| formula | symmetry | functional | result |
|---|---|---|---|
| In3GaAl4SbAs7 | Pm, monoclinic | DFT (r2SCAN) | volume of the conventional unit cell (16 atoms) 410.2 Å³; volume per atom 25.63 Å³ |
| HfZrV2O8 | C222, orthorhombic | DFT-PBE | volume of the conventional unit cell 304.3 Å³; number of atoms in the cell 24 |
| SnSi2 | Cm, monoclinic | GFN1-xTB (tight binding) | volume of the conventional unit cell 595.7 Å³; number of atoms in the cell 24 |
| thenardite-type Cd2SiO4 | - | DFT (r2SCAN) | volume of the conventional unit cell (Z = 8) 700.6 Å³ |
| Cu2MnTe2 | P-3m1, trigonal | DFT (r2SCAN) | volume of the conventional unit cell 106.5 Å³; number of atoms in the cell 5 |
| Ba4CaF10 | I4/m | DFT (r2SCAN) | volume of the conventional unit cell 552.5 Å³; number of formula units Z 2 |
| Mg6RhIr | Pmm2, orthorhombic | DFT (r2SCAN) | volume of the conventional unit cell 137.4 Å³; number of atoms in the cell 8 |
| Ta2Nb2Co4Si3Ge | I-42m, tetragonal | DFT-PBEsol | volume of the conventional unit cell 349.7 Å³; number of atoms in the cell 24 |